DFT results

crystal & space group & method & result \\
\hline
Nb4Mn2Si5 & Ibam & r2SCAN meta-GGA & states at the Fermi level per eV per atom of its element (Nb 4d) 0.67; states at the Fermi level per eV per atom of its element (Mn 3d) 0.53; states at the Fermi level per eV per atom of its element (Si 3p) 0.097 \\
ordered Ag2Ga0.5Al0.5 & P-1 & r2SCAN meta-GGA & states at the Fermi level per eV per atom of its element (Ag 4d) 0.045; states at the Fermi level per eV per atom of its element (Ga 4s) 0.096; states at the Fermi level per eV per atom of its element (Ga 4p) 0.36; states at the Fermi level per eV per atom of its element (Al 3p) 0.38 \\
Ba2CuZrTe5 & Cmc2_1 & r2SCAN+rVV10 & states at the Fermi level per eV per atom of its element (Ba 5d) 0.069; states at the Fermi level per eV per atom of its element (Cu 3d) 0.42; states at the Fermi level per eV per atom of its element (Zr 4d) 0.24; states at the Fermi level per eV per atom of its element (Te 5s) 0.003; states at the Fermi level per eV per atom of its element (Te 5p) 0.53 \\
NiCo5Te12 & C2/m & r2SCAN+rVV10 & states at the Fermi level per eV per atom of its element (Ni 3d) 0.17; states at the Fermi level per eV per atom of its element (Co 3d) 0.48; states at the Fermi level per eV per atom of its element (Te 5s) 0.009; states at the Fermi level per eV per atom of its element (Te 5p) 0.35 \\
Co2Al2Ge & P-3m1 & r2SCAN meta-GGA & states at the Fermi level per eV per atom of its element (Co 3d) 1.05; states at the Fermi level per eV per atom of its element (Al 3p) 0.21; states at the Fermi level per eV per atom of its element (Ge 4s) 0.029; states at the Fermi level per eV per atom of its element (Ge 4p) 0.19 \\
Y4MgCo & F-43m & r2SCAN meta-GGA & states at the Fermi level per eV per atom of its element (Y 4d) 0.92; states at the Fermi level per eV per atom of its element (Co 3d) 0.39 \\
Fe3Rh2Pt3 & Immm & r2SCAN meta-GGA & states at the Fermi level per eV per atom of its element (Fe 3d) 0.71; states at the Fermi level per eV per atom of its element (Rh 4d) 0.74; states at the Fermi level per eV per atom of its element (Pt 5d) 0.33 \\
La6Pd13Zn4 & Im-3m & r2SCAN meta-GGA & states at the Fermi level per eV per atom of its element (La 5d) 0.64; states at the Fermi level per eV per atom of its element (La 4f) 0.058; states at the Fermi level per eV per atom of its element (Pd 4d) 0.10; states at the Fermi level per eV per atom of its element (Zn 3d) 0.007 \\